Computed values

| Formula | Symmetry | System | Method | Remark | Result |
|---|---|---|---|---|---|
| Zr2NbSb | Ama2 | - | DFT-r2SCAN | - | DOS within ~0.2 eV of EF 1.211 states/eV per atom |
| PtTa2Si2 | Immm | at the lattice parameters of Zr2PtSi2 | OFR2 | - | DOS within ~0.2 eV of EF 0.343 states/eV per atom |
| C11b NbSi2 | - | [100]–[001] shear strain: +6.75% | DFT-PBEsol | - | DOS within ~0.2 eV of EF 0.330 states/eV per atom; mean Fermi speed 6.487 10⁵ m/s; total energy per atom referenced to zero strain 37.97 meV atom⁻¹; shearing stress 12.55 GPa |
| ZnCuScMg | F-43m | - | DFT-r2SCAN | - | DOS within ~0.2 eV of EF 0.498 states/eV per atom; mean Fermi speed 5.632 10⁵ m/s |
| HfZr2Pd | P4/mmm | - | DFT-r2SCAN | - | DOS within ~0.2 eV of EF 0.862 states/eV per atom |
| YInSn | P3m1 | (11-20) surface, 9.1 Å film | TASK | doubtful | DOS within ~0.2 eV of EF 0.164 states/eV per atom |
| Zn3NiY | P2_1/m | - | DFT-r2SCAN | - | DOS within ~0.2 eV of EF 0.596 states/eV per atom |
| PdIrBaO6 | P312 | - | DFT (LDA) | - | DOS within ~0.2 eV of EF 0.616 states/eV per atom; spin polarisation near the Fermi level 6.37 %; highest spin magnetic moment among all atomic sites 1.033 μ_B |
| AgTa2 | P4/nmm | - | vdW-DF3-opt2 | - | DOS within ~0.2 eV of EF 0.653 states/eV per atom |
| CuAu7 | Fmmm | - | DFT-r2SCAN | - | DOS within ~0.2 eV of EF 0.266 states/eV per atom; Hill-averaged shear modulus GH 18.27 GPa; E_Hill 52.72 GPa; ν_VRH 0.443; longitudinal wave velocity of the polycrystalline aggregate 3.169 km/s; polycrystalline shear wave velocity 1.015 km/s |
| MnCo4In3 | R-3m | +0.5% biaxial strain in the (0001) plane | DFT-PBEsol | - | DOS within ~0.2 eV of EF 0.727 states/eV per atom; spin polarisation near the Fermi level 16.71 %; highest spin magnetic moment among all atomic sites 3.206 μ_B; total energy per atom referenced to zero strain 0.679 meV atom⁻¹; average in-plane stress (tensile positive) 1.590 GPa |
| SnHfSe2Te2 | C2/m | +1% (100) biaxial strain | mBEEF | - | DOS within ~0.2 eV of EF 0.407 states/eV per atom |